First-principles data

HSE run on Bi4MnFe3O12 (space group P1) finished: magnetic moment = 1.0 μB per formula unit
r²SCAN+rVV10 run on Be7SiB2C2 (space group P-4m2) finished: magnetic moment = 0.00 μB per formula unit
r²SCAN+rVV10 run on WZnBa2O6 (space group Fm-3m) finished: magnetic moment = 0.00 μB per formula unit
r²SCAN+rVV10 run on Bi2AsS2 (space group C2/m) finished: magnetic moment = 0.00 μB per formula unit
r²SCAN run on MoBa3N4 (space group Pbca) finished: magnetic moment = 0.00 μB per formula unit
r²SCAN run on Sc5Si2Sb2 (space group Cmce) finished: magnetic moment = 0.00 μB per formula unit
PBEsol+SOC run on ZnMnCl2 (space group C2/m) finished: magnetic moment = 0.00 μB per formula unit
r²SCAN run on Pt4Co2Cr (space group C2/m) finished: magnetic moment = 1.85 μB per formula unit
r²SCAN+rVV10 run on Ti7VS24 (space group Cm) (remark: the magnetic order is undecided) finished: magnetic moment = 1.00 μB per formula unit
r²SCAN run on TaLiS2 (space group P-6m2) finished: magnetic moment = 0.00 μB per formula unit
r²SCAN run on Ta3C (space group C2/m) finished: magnetic moment = 0.00 μB per formula unit
r²SCAN+U run on Mn2Ti3NbP6O24 (space group R3) finished: magnetic moment = 0.00 μB per formula unit